Simulation summary

CaZn2 (P6/mmm) was studied in r²SCAN, where its energy of formation equals -0.29 eV per atom. When CaZn2 (Imma) is measured, the formation enthalpy is -22.5 kcal/mol, or -0.325 eV/atom (298 K).
Within r2SCAN+rVV10, ErTmAg2Te4 (Cmm2) is found to have a hole mass (along c) of 0.35 m_e, a hole mass (along b) of 0.47 m_e and a hole mass (along a) of 0.47 m_e.
Within r²SCAN, a (100) slab of clinosafflorite (cobalt diarsenide) (As-terminated, with Co beneath) is found to have a theoretical gap at face of 0.00 eV.
Within HSE, TeI4 (I41/amd) (on the r2SCAN+rVV10 structure) is found to have a theoretical least direct gap of 2.27 eV.
AcOs2Si2 (I4/mmm) was studied in r²SCAN, where its unscreened plasma energy of free electrons equals 4.02 eV, its least unscreened plasma energy over polarisations equals 3.24 eV, its lowest plasmon equals 15.36 eV, its sunlight absorbed by an opaque piece equals 53 %, its daylight through a 10 nm film equals 39 % and its width of hyperbolic range equals 0.00 eV.
the cubic ZnS (100)/monoclinic AlGa3N4 (010) [wurtzite (11-20)] interface was studied in r2SCAN+rVV10, where its work of separation equals 1.67 J/m², its shortest distance across equals 1.92 Å and its interface dipole equals -0.60 eV.
Within r²SCAN, Zr3Mn2Ni (P4/mmm) is found to have an elastic constant (C11) of 162 GPa, an elastic constant (C12) of 52.6 GPa, an elastic constant (C13) of 80.1 GPa, an elastic constant (C33) of 134 GPa, an elastic constant (C44) of 59.1 GPa and an elastic constant (C66) of 46.8 GPa.
Within r2SCAN with HSE06 band edges, an oxygen vacancy in potassium monouranate (I4/mmm) (Wyckoff 4e, x = 0, y = 0, z = 0.15) (remark: further charges may be stable) is found to have a transition level above valence band (+2/+1) of 1.90 eV, a transition level below conduction band (+2/+1) of 2.02 eV, a transition level above valence band (+1/0) of 2.82 eV and a transition level below conduction band (+1/0) of 1.10 eV.
Within r2SCAN+rVV10, TlPbHgCl5 (C2/c) is found to have a volume of 31.4 Å³ per atom.
Within r²SCAN, FeNiCuGe2 (Pmma) is found to have a nearest neighbours (Ni–Ge) of 2.37 Å, a nearest neighbours (Fe–Ge) of 2.46 Å and a nearest neighbours (Cu–Cu) of 2.50 Å.
ytterbium digermanate (Fd-3m) was studied in r²SCAN, where its bulk modulus equals 221 GPa.
YMg2Zn9 (R-3m) was studied in r²SCAN, where its resistivity times mean free path along worst axis equals 17.9 ×10⁻¹⁶ Ω m².
Within r²SCAN, CaPt4Sb2 (P4_2/mnm) is found to have a field gradient Vzz (Ca) of -1.01 ×10²¹ V/m², a field gradient's asymmetry (Ca) of 0.53, a quadrupole coupling size (Ca) of 0.995 MHz, a highest NQR line (Ca) of 0.207 MHz, a field gradient Vzz (Sb) of 3.84 ×10²¹ V/m² and a field gradient's asymmetry (Sb) of 0.04.
Within r2SCAN with HSE06 band edges, a substitutional aluminum impurity at the magnesium site in diopside (calcium magnesium disilicate) (optimal growth conditions for forming the defect) (remark: further charges may be stable) is found to have a formation energy with Fermi level in mid gap of -0.59 eV.
Within r²SCAN, crystalline NbTaC2 on amorphous HfSiO4 (remark: a learned potential made the glass; this method failed its lab check) is found to have an effective work function of 4.451 eV.
A (001) slab of TiTaGe (I4/mmm) (21.2 Å thick layer) was studied in r2SCAN+SOC, where its density of states within about 0.2 eV of the Fermi level equals 0.602 states/eV per atom.